First-principles data

Formula	Space group	System	Functional	Remark	Result
monoclinic LiTa3O8	C2/c, #15	Mg substituting for Li	r²SCAN with HSE06 band edges	further charges may be stable	zero phonon line (hole capture at charge 0) 4.68 eV
tetragonal ScTiO (001) surface	P4/nmm, #129	-	GGA-PBEsol	-	work function 1.62 eV